DFT results

SrPdCl4 [No. 140] / HSE / calculated band gap E_g 2.52 eV
Tl2TiO3 [No. 62] / r²SCAN / ΔH_f -1.99 eV atom⁻¹
NbMoGe4 [P4/mmm] / GGA-PBEsol / second-order elastic constant C33 351.1 GPa / second-order elastic constant C44 163.7 GPa / orientationally averaged unscreened plasma frequency 3.575 eV / free-carrier plasma energy in the ab plane 4.109 eV / Drude plasma energy ħω_p along the c axis 2.138 eV / direction-averaged resistivity scaling figure of merit (ρ_0λ) 21.32 10⁻¹⁶ Ω m²
ZrPdGe [No. 62] / r²SCAN+rVV10 / density 8.82 g/cc / energy relative to competing phases -153 meV per atom / cohesive energy (E_coh) 5.80 eV atom⁻¹ / total DOS at the Fermi energy 0.06 per eV per atom